Calculated properties

formula; symmetry; system; theory; result; experiment
V; Im-3m; -; PBEsol+DMFT; electronic specific-heat coefficient γ 5.556 mJ/(mol K²); Sommerfeld coefficient = 9.82 mJ/(mol K²)
FeB-type TiSi; Pnma; -0.5% biaxial strain in the (001) plane; PBEsol+DMFT; electronic specific-heat coefficient γ 1.388 mJ/(mol K²); -
HfNi2Si2; I4/mmm; -0.5% uniaxial deformation along [110]; PBEsol+DMFT; electronic specific-heat coefficient γ 5.685 mJ/(mol K²); -
La2ZnRhO6; P21/c; -; r²SCAN; "isochoric molar heat capacity at 50 K 38 J/(mol K); isochoric molar heat capacity at 100 K 96 J/(mol K); isochoric molar heat capacity at 200 K 172 J/(mol K); isochoric molar heat capacity at 298 K 206 J/(mol K); isochoric molar heat capacity at 600 K 237 J/(mol K); isochoric molar heat capacity at 1000 K 245 J/(mol K)"; -
wurtzite MgTe; -; -; r2SCAN+rVV10; "vibrational entropy S_vib at T = 50 K 13.6 J/(mol K); vibrational entropy S_vib at T = 100 K 31.2 J/(mol K); vibrational entropy S_vib at T = 200 K 57.8 J/(mol K); vibrational entropy S_vib at T = 298 K 75.8 J/(mol K); vibrational entropy S_vib at T = 600 K 109.6 J/(mol K); vibrational entropy S_vib at T = 1000 K 134.8 J/(mol K)"; standard entropy = 74.5 J/(mol K) (hexagonal, 298 K)
Y6Ni2Au; Immm; -; r²SCAN; "E above hull 27 meV/atom; cohesive energy per atom 4.54 eV/atom; density of states at the Fermi energy 0.99 per eV per atom; band-structure Sommerfeld coefficient γ_band 21.06 mJ/(mol K²); theoretical density 6.38 g/cm3; heat of formation with spin-orbit effects included -0.393 eV/atom"; -
TiTaAl2; Cmmm; -; PBEsol+DMFT; electronic specific-heat coefficient γ 7.552 mJ/(mol K²); -
LaPdAuSn2; P21/m; -; r²SCAN; "E above hull 0.0 meV/atom; cohesive energy per atom 4.39 eV/atom; density of states at the Fermi energy 0.37 per eV per atom; band-structure Sommerfeld coefficient γ_band 4.35 mJ/(mol K²); theoretical density 9.63 g/cm3; heat of formation with spin-orbit effects included -0.795 eV/atom"; -
Ru; Im-3m; -; PBEsol+DMFT; electronic specific-heat coefficient γ 6.569 mJ/(mol K²); Ru (P63/mmc): Sommerfeld coefficient = 3 mJ/(mol K²)
Ti2AlN; P63/mmc; -2% uniaxial strain along [1-100]; PBEsol+DMFT; electronic specific-heat coefficient γ 5.340 mJ/(mol K²); unstrained Ti2AlN (MAX phase, P63/mmc): Sommerfeld coefficient = 5.92 mJ/(mol K²) (low-temperature heat capacity)
IrPd; P-6m2; -; r²SCAN; "frequency of the lowest Γ-point optical mode (negative values denote imaginary frequencies) 104.3 cm⁻¹; isotropically averaged linear thermal expansion coefficient (TEC) at 300 K 9.612 10⁻⁶/K; linear thermal expansivity normal to the c-axis at 300 K 6.545 10⁻⁶/K; c-axis coefficient of thermal expansion (CTE) at 300 K 15.75 10⁻⁶/K; Grüneisen parameter at 300 K 2.781; Cp at 300 K 51.54 J/(mol K)"; -
MgCoIn4; I4/mcm; -; r²SCAN; "E above hull 71 meV/atom; cohesive energy per atom 2.67 eV/atom; density of states at the Fermi energy 0.50 per eV per atom; band-structure Sommerfeld coefficient γ_band 7.14 mJ/(mol K²); theoretical density 7.05 g/cm3"; -
SnSe3; P21/m; -; r2SCAN+rVV10; "vibrational entropy S_vib at T = 50 K 35.6 J/(mol K); vibrational entropy S_vib at T = 100 K 82.0 J/(mol K); vibrational entropy S_vib at T = 200 K 142.0 J/(mol K); vibrational entropy S_vib at T = 298 K 180.0 J/(mol K); vibrational entropy S_vib at T = 600 K 248.4 J/(mol K); vibrational entropy S_vib at T = 1000 K 299.2 J/(mol K)"; -
CaLaPS; R3m; -; r2SCAN+rVV10; "isochoric molar heat capacity at 50 K 22.8 J/(mol K); isochoric molar heat capacity at 100 K 58.8 J/(mol K); isochoric molar heat capacity at 200 K 85.6 J/(mol K); isochoric molar heat capacity at 298 K 93.2 J/(mol K); isochoric molar heat capacity at 600 K 98.0 J/(mol K); isochoric molar heat capacity at 1000 K 99.2 J/(mol K)"; -
La3AsTe2; Immm; -; r2SCAN+rVV10; "E above hull 14 meV/atom; cohesive energy per atom 5.33 eV/atom; density of states at the Fermi energy 0.49 per eV per atom; band-structure Sommerfeld coefficient γ_band 6.90 mJ/(mol K²); theoretical density 6.40 g/cm3; heat of formation with spin-orbit effects included -1.869 eV/atom"; -
ZrSnSb; P4/nmm; temperature: 1380, phases: both; r²SCAN; "enthalpy of fusion at 1380 K from ab initio molecular dynamics 82.2 kJ/mol; crystal-to-liquid volume change at 1380 K from ab initio molecular dynamics 10.3 %; ρ_liq (1380 K, AIMD) 6.53 g/cm3; average atomic diffusion coefficient in the melt at 1380 K from ab initio molecular dynamics 0.8 10⁻⁵ cm²/s; electronic density of states at the Fermi level of the liquid at 1380 K from ab initio molecular dynamics 0.66 per eV and atom; AIMD crystal volume at 1380 K 25.48 Å³/atom"; -
VMoF6; R-3; -; r2SCAN+U; "vibrational entropy S_vib at T = 50 K 12.0 J/(mol K); vibrational entropy S_vib at T = 100 K 45.6 J/(mol K); vibrational entropy S_vib at T = 200 K 119.2 J/(mol K); vibrational entropy S_vib at T = 298 K 179.2 J/(mol K); vibrational entropy S_vib at T = 600 K 304.0 J/(mol K); vibrational entropy S_vib at T = 1000 K 403.2 J/(mol K)"; -
ZnPtO3; R-3; -; r²SCAN; "isochoric molar heat capacity at 50 K 15.5 J/(mol K); isochoric molar heat capacity at 100 K 38.5 J/(mol K); isochoric molar heat capacity at 200 K 73.0 J/(mol K); isochoric molar heat capacity at 298 K 93.5 J/(mol K); isochoric molar heat capacity at 600 K 115.0 J/(mol K); isochoric molar heat capacity at 1000 K 121.0 J/(mol K)"; -
Ta3W; P4/mmm; -; r²SCAN; "frequency of the lowest Γ-point optical mode (negative values denote imaginary frequencies) 118.7 cm⁻¹; isotropically averaged linear thermal expansion coefficient (TEC) at 300 K 5.875 10⁻⁶/K; Grüneisen parameter at 300 K 1.717; Cp at 300 K 100.04 J/(mol K); entropy at 298.15 K 152.96 J/(mol K)"; -
Ni6Te3Se; R3; -; PBEsol+DMFT; electronic specific-heat coefficient γ 13.70 mJ/(mol K²); -
SrPd5As3; Cmcm; -; r²SCAN; "E above hull 14 meV/atom; cohesive energy per atom 4.07 eV/atom; density of states at the Fermi energy 0.38 per eV per atom; band-structure Sommerfeld coefficient γ_band 7.92 mJ/(mol K²); theoretical density 8.41 g/cm3"; -
Be2SbN3; Cmc21; -; r²SCAN; "frequency of the lowest Γ-point optical mode (negative values denote imaginary frequencies) 148.5 cm⁻¹; isotropically averaged linear thermal expansion coefficient (TEC) at 300 K 4.809 10⁻⁶/K; Grüneisen parameter at 300 K 0.975; Cp at 300 K 90.54 J/(mol K); entropy at 298.15 K 65.16 J/(mol K)"; -
MAX-phase Nb2GaC; -; -; PBEsol+DMFT; electronic specific-heat coefficient γ 4.696 mJ/(mol K²); -
Ca3N2; C2/m; -; r²SCAN; "vibrational entropy S_vib at T = 50 K 7.5 J/(mol K); vibrational entropy S_vib at T = 100 K 29.5 J/(mol K); vibrational entropy S_vib at T = 200 K 79.5 J/(mol K); vibrational entropy S_vib at T = 298 K 119.0 J/(mol K); vibrational entropy S_vib at T = 600 K 199.5 J/(mol K); vibrational entropy S_vib at T = 1000 K 261.5 J/(mol K)"; Ca3N2 (Ia-3): standard entropy = 25 cal/(mol K) (298 K)
TaNbCo10; C2/m; -; PBEsol+DMFT; electronic specific-heat coefficient γ 113.16 mJ/(mol K²); -
MgCN2; R-3m; -; r2SCAN, harmonic; "ratio of upper to lower edge energy of the lowest-energy phonon gap with the r2SCAN meta-GGA (taken as 1 if gapless) 1.26; zero-point energy (r2SCAN) 111.1 meV/atom; phonon entropy at 298 K calculated with r2SCAN 56.4 J/(mol K)"; -
Mo2GaC MAX phase; P63/mmc; -; PBEsol+DMFT; electronic specific-heat coefficient γ 5.812 mJ/(mol K²); -
Hf2CoCuSn2; P3m1; -; r²SCAN; "E above hull 9 meV/atom; cohesive energy per atom 5.01 eV/atom; density of states at the Fermi energy 0.11 per eV per atom; band-structure Sommerfeld coefficient γ_band 1.56 mJ/(mol K²); theoretical density 10.88 g/cm3; heat of formation with spin-orbit effects included -0.365 eV/atom"; -
Rh2Ga9; P21/c; -; r²SCAN; "E above hull 8 meV/atom; cohesive energy per atom 3.65 eV/atom; density of states at the Fermi energy 0.22 per eV per atom; band-structure Sommerfeld coefficient γ_band 5.6 mJ/(mol K²); theoretical density 7.71 g/cm3"; Rh2Ga9 (Rh2Ga9 type, Pc): Sommerfeld coefficient = 7.6 mJ/(mol K²)
Cs2PuI2Cl2; I4/mmm; -; r2SCAN+rVV10; "E above hull 38 meV/atom; cohesive energy per atom 3.54 eV/atom; density of states at the Fermi energy 0.06 per eV per atom; band-structure Sommerfeld coefficient γ_band 0.98 mJ/(mol K²); theoretical density 4.69 g/cm3; heat of formation with spin-orbit effects included -1.941 eV/atom"; -
PdPtAu4; Amm2; -; r²SCAN; "E above hull 52 meV/atom; cohesive energy per atom 3.92 eV/atom; density of states at the Fermi energy 0.31 per eV per atom; band-structure Sommerfeld coefficient γ_band 4.44 mJ/(mol K²); theoretical density 18.05 g/cm3; heat of formation with spin-orbit effects included -0.019 eV/atom"; -
V5Mo7; C2/m; -; r²SCAN; "E above hull 17 meV/atom; cohesive energy per atom 5.35 eV/atom; density of states at the Fermi energy 0.57 per eV per atom; band-structure Sommerfeld coefficient γ_band 16.1 mJ/(mol K²); theoretical density 8.80 g/cm3"; -